{"formula": "Ge3Pb5", "sg": "R3m", "xc": "r2SCAN meta-GGA", "unit cell volume (hexagonal axes, 24 atoms) [Å³]": 824.0}
{"formula": "ferroelectric orthorhombic zirconia", "xc": "PET-MAD-S 1.6+D3(BJ) (machine-learned potential)", "unit cell volume (Z = 4) [Å³]": 135.3, "volume per atom [Å³]": 11.28}
{"formula": "FeCsI2Br", "sg": "C2/m", "xc": "SevenNet-l3i5 (machine-learned potential)", "remark": "doubtful: it relaxed to a cell whose proportions differ from the given one's by over 8%", "unit cell volume [Å³]": 933.4, "number of formula units Z": 4}
{"formula": "AlFeCr", "sg": "P4/nmm", "xc": "r2SCAN meta-GGA", "unit cell volume (6 atoms) [Å³]": 77.34}
{"formula": "Mn2CaBaO6", "sg": "P-62c", "xc": "r2SCAN meta-GGA", "volume of the unit cell [Å³]": 236.8, "number of formula units Z": 2}
{"formula": "Pt2PdNiSi4", "sg": "Pm", "xc": "MACE-MPA-0 (machine-learned potential)", "volume of the conventional unit cell [Å³]": 115.2, "number of atoms in the cell": 8}
{"formula": "PdBaPO6", "sg": "P312", "xc": "r2SCAN meta-GGA", "volume of the unit cell [Å³]": 121.6, "number of formula units Z": 1}
{"formula": "cesium chromate", "sg": "Pnma", "xc": "DFT (PBEsol)", "volume of the conventional unit cell [Å³]": 579.9, "number of formula units Z": 4, "volume per atom [Å³]": 20.71}
{"formula": "Cu2AlCo3", "sg": "Amm2", "xc": "DFT (PBEsol)", "cell volume [Å³]": 133.7, "number of atoms in the cell": 12}
{"formula": "FeRb2Cl4", "sg": "Fmmm", "xc": "r2SCAN+U+rVV10", "conventional cell volume [Å³]": 783.7, "number of atoms in the cell": 28}
{"formula": "AlIn2GaO6", "sg": "R3", "xc": "SevenNet-0 (machine-learned potential)", "cell volume V (hexagonal axes) [Å³]": 337.9, "number of formula units Z": 3}
{"formula": "NiAs-type beryllium telluride", "sg": "P63/mmc", "xc": "PET-OMat-S (machine-learned potential)", "unit cell volume (Z = 2) [Å³]": 78.26}
{"formula": "CdSr2GeO5", "sg": "Pmm2", "xc": "DFT (PBE)", "volume of the conventional unit cell [Å³]": 142.9, "number of atoms in the cell": 9}
{"formula": "Ba2Al2O5", "sg": "P4/mmm", "xc": "HSE06 hybrid DFT", "volume of the conventional unit cell [Å³]": 119.1, "number of atoms in the cell": 9, "volume per atom [Å³]": 13.23}
{"formula": "dithallium tritelluride", "sg": "Cc", "xc": "r2SCAN meta-GGA", "conventional cell volume [Å³]": 731.8, "number of formula units Z": 4}
{"formula": "C15H15F3N4O2", "sg": "P-1", "xc": "r2SCAN+rVV10", "conventional cell volume (78 atoms) [Å³]": 726.2}